Li2TiTeO6 in Fm-3m by mBJ => strong optical absorption onset E_onset at 10 μm⁻¹ 4.027 eV, optical reflectance for 589 nm light 11.50 %, refractive index at 589 nm 2.026, absorption index k at 589 nm 0.000, refractive index at 193 nm 1.854, absorption index k at 193 nm 0.886
Al6NP4As in P3m1, at 6 GPa by DFT-r2SCAN => strong optical absorption onset E_onset at 10 μm⁻¹ 3.833 eV, optical reflectance for 589 nm light 24.81 %, refractive index at 589 nm 2.983, absorption index k at 589 nm 0.062, refractive index at 193 nm 1.964, absorption index k at 193 nm 2.807
tetragonal CdHfN₂ in I4₁/amd, No. 141 by DFT-HSE06 => strong optical absorption onset E_onset at 10 μm⁻¹ 3.727 eV, optical reflectance for 589 nm light 24.14 %, refractive index at 589 nm 2.932, absorption index k at 589 nm 0.000, refractive index at 193 nm 2.113, absorption index k at 193 nm 1.581
monoclinic NbO₄P in C2/c, No. 15 by LAK => strong optical absorption onset E_onset at 10 μm⁻¹ 3.244 eV, optical reflectance for 589 nm light 14.96 %, refractive index at 589 nm 2.261, absorption index k at 589 nm 0.000, refractive index at 193 nm 2.088, absorption index k at 193 nm 1.125
tetragonal Cl₅Li₂Tl in I4mm, No. 107 by B3PW91 => strong optical absorption onset E_onset at 10 μm⁻¹ 4.521 eV, optical reflectance for 589 nm light 5.016 %, refractive index at 589 nm 1.577, absorption index k at 589 nm 0.000, refractive index at 193 nm 1.745, absorption index k at 193 nm 0.344
As4PbS8 in F-43m, at 4.5 GPa by LAK => strong optical absorption onset E_onset at 10 μm⁻¹ 1.283 eV, optical reflectance for 589 nm light 33.41 %, refractive index at 589 nm 3.706, absorption index k at 589 nm 0.339, refractive index at 193 nm 1.428, absorption index k at 193 nm 2.269
tetragonal Ag₂CaSe₂ in I4/mmm, No. 139 by MS0 => strong optical absorption onset E_onset at 10 μm⁻¹ 1.686 eV, optical reflectance for 589 nm light 35.53 %, refractive index at 589 nm 3.407, absorption index k at 589 nm 1.310, refractive index at 193 nm 2.056, absorption index k at 193 nm 1.663
monoclinic AgAu₂CuS₈ in P2, No. 3 by DFT-r2SCAN => strong optical absorption onset E_onset at 10 μm⁻¹ 0.891 eV, optical reflectance for 589 nm light 36.33 %, absorption index k at 589 nm 1.893, refractive index at 193 nm 2.093, absorption index k at 193 nm 1.467
ScPbIO6 in P312 by DFT-HSE06 => strong optical absorption onset E_onset at 10 μm⁻¹ 4.072 eV, optical reflectance for 589 nm light 11.59 %, refractive index at 589 nm 2.033, absorption index k at 589 nm 0.000, refractive index at 193 nm 2.455, absorption index k at 193 nm 0.776
orthorhombic MgS₆Zn₅ in C222, No. 21, under uniaxial strain of -3% in the [001] direction by evGW0@PBEsol => strong optical absorption onset E_onset at 10 μm⁻¹ 5.010 eV, optical reflectance for 589 nm light 15.12 %, refractive index at 589 nm 2.272, absorption index k at 589 nm 0.000, refractive index at 193 nm 2.990, absorption index k at 193 nm 0.844
pyrite-type GeN₂, uniaxial strain ∥ [111]: -3%, transverse dimensions constant by DFT-r2SCAN => strong optical absorption onset E_onset at 10 μm⁻¹ 4.307 eV, optical reflectance for 589 nm light 19.56 %, refractive index at 589 nm 2.586, absorption index k at 589 nm 0.000, refractive index at 193 nm 3.430, absorption index k at 193 nm 1.145
Rb2GeBr3Cl2I in Cm, Cm order with 60% unlike pairs by PBE0 => strong optical absorption onset E_onset at 10 μm⁻¹ 2.918 eV, optical reflectance for 589 nm light 12.94 %, refractive index at 589 nm 2.124, absorption index k at 589 nm 0.000, refractive index at 193 nm 2.639, absorption index k at 193 nm 0.257
orthorhombic Br₄CdNa₂ in Cmmm, No. 65, under uniaxial strain of -0.75% in the [001] direction by rSCAN => strong optical absorption onset E_onset at 10 μm⁻¹ 4.680 eV, optical reflectance for 589 nm light 9.075 %, refractive index at 589 nm 1.862, absorption index k at 589 nm 0.000, refractive index at 193 nm 2.346, absorption index k at 193 nm 0.471